According to HSE06 with spin–orbit coupling, conduction electrons in tetragonal BaMgBiF (barium magnesium bismuth fluoride) (#129) has a largest ratio of power factor to scattering time at room temperature of 5.9 ×10¹⁰ W/(m K² s), a largest ratio of power factor to scattering time at 600 K of 21 ×10¹⁰ W/(m K² s) and a largest ratio of power factor to scattering time at 900 K of 42 ×10¹⁰ W/(m K² s). According to r2SCAN+D3(BJ), monoclinic Sb<sub>2</sub>O<sub>3</sub> (#14) ((010) in-plane biaxial strain of -3.6%) (remark: doubtful: it relaxed to a cell whose proportions differ from the given one's by over 8%) has a wavenumber of the lowest-lying optical phonon at the Brillouin zone centre (negative if imaginary) of 14.67 cm^-1. According to DFT (r2SCAN), monoclinic AgV<sub>2</sub>S<sub>4</sub> (silver vanadium sulfide) (#12) has a V<sub>zz</sub>(Ag) of -3.06 ×10²¹ V/m², a quadrupole asymmetry parameter for silver of 0.98, a V<sub>zz</sub>(V) of 2.36 ×10²¹ V/m², a quadrupole asymmetry parameter for vanadium of 0.38, a magnitude of the V quadrupole coupling constant of 2.97 MHz and a highest-frequency V NQR line of 0.626 MHz. At the DFT (r2SCAN) level, monoclinic Zn<sub>3</sub>ZrO<sub>5</sub> (zinc zirconium oxide) (#7) shows a ρ of 5.81 g/cm^3, a decomposition energy ΔE<sub>d</sub> (compound minus competing phases) of 29 meV atom⁻¹ and a cohesive energy per atom of 5.01 eV atom⁻¹. According to r2SCAN+U, CaNi2O3(O2) (Pmmn) has a stiffness coefficient c<sub>11</sub> of 259 GPa, a stiffness coefficient c<sub>12</sub> of 62.5 GPa, a stiffness coefficient c<sub>13</sub> of 81.3 GPa, a stiffness coefficient c<sub>22</sub> of 179 GPa, a stiffness coefficient c<sub>23</sub> of 42.7 GPa and a stiffness coefficient c<sub>33</sub> of 133 GPa. According to hybrid DFT (HSE06), ZnTi<sub>2</sub>N MAX phase ((0001) biaxial strain, ε<sub>∥</sub> = +2%, ε<sub>⊥</sub> = 0) (remark: without LO-TO splitting) has a highest phonon wavenumber at q = 0 (without LO–TO splitting) of 589 cm^-1. According to AM05, chalcopyrite SnCdAs<sub>2</sub> ((110) in-plane biaxial strain of +1.6%) has an atomic volume of 29 A^3/atom. At the DFT (PBEsol) level, cubic Cs<sub>2</sub>SiH<sub>6</sub> (#225) (under uniaxial strain of +2% in the [001] direction) (remark: doubtful) shows a hole effective mass (harmonic mean over directions) of 1.686 m₀. At the r2SCAN+rVV10 level, monoclinic BiSc<sub>3</sub>Te<sub>6</sub> (bismuth scandium telluride) (#12) shows an atomic volume of 31 A^3/atom. At the DFT (r2SCAN) level, cubic Pb (#225) shows a rigidity modulus of 11 GPa and a tensile modulus of 29 GPa. As measured, Pb (Fm-3m) has a shear modulus of 5.59 GPa (fcc) and a Young's modulus of 16 GPa (thin rod). At the r2SCAN+rVV10 shifted to the HSE06 gap level, triclinic C<sub>11</sub>H<sub>13</sub>FN<sub>2</sub>O<sub>5</sub> (#2) shows a lowest photon energy with direct absorption coefficient α<sub>dir</sub> ≥ 1 μm⁻¹ of 4.50 eV, a theoretical optical absorption onset relative to E<sub>g</sub> of 0.07 eV, a lowest photon energy with direct absorption coefficient α<sub>dir</sub> ≥ 10 μm⁻¹ of 4.74 eV, an α<sub>dir</sub>(589 nm) of 0.00 per μm and an ideal solar cell efficiency for a 0.5 μm thick absorber with direct absorption only of 0.0 %. At the TASK level, tetragonal zircon VBiO<sub>4</sub> shows a theoretical lowest direct bandgap of 3.302 eV.